First-principles data

We ran DFT (PBEsol) on SnGe3Si6 (space group Imm2) and found that its calculated energy gap is 0.0 eV.
We ran HSE06 hybrid DFT on LaAu$_{2}$AlO$_{4}$ (space group C2/m) and found that its cell length a is 12.01 angstrom, its b is 3.359 angstrom, its lattice parameter c is 5.980 angstrom, its ρ is 8.669 g cm⁻³, its average nearest-neighbor distance is 1.997 angstrom and its lattice parameter β (conventional cell) is 97.87 °.
When CsClO$_{2}$ (space group Cmcm) is calculated with r2SCAN meta-GGA, the EFG tensor eigenvalue V$_{zz}$ for Cs is -5.72 ×10²¹ V/m², the cesium electric field gradient (EFG) asymmetry parameter is 0.60, the magnitude of e²qQ/h at the Cs site is 0.474 MHz, the highest Cs NQR frequency is 0.098 MHz, the EFG tensor eigenvalue V$_{zz}$ for Cl is -48.7 ×10²¹ V/m² and the chlorine electric field gradient (EFG) asymmetry parameter is 0.50.
When Hf$_{2}$IrAl$_{3}$ (space group P6$_{3}$/mmc) is calculated with r2SCAN meta-GGA, the C$_{11}$ is 278 GPa, the C$_{12}$ is 96.7 GPa, the C$_{13}$ is 99.5 GPa, the C$_{33}$ is 316 GPa and the C$_{44}$ is 121 GPa.